Calculated properties

We ran r2SCAN+rVV10 on the (012) surface of HgGeS [Pmmn] (ending in Ge over Hg) and found that its work function is 4.12 eV.

When a thin film exposing the (11$\bar{2}$0) face of Sc$_2$SnN (approximately 10 Å thick, indexed in the unit cell of the ordered structure) is calculated with hybrid DFT (HSE06), the work function is 3.02 eV.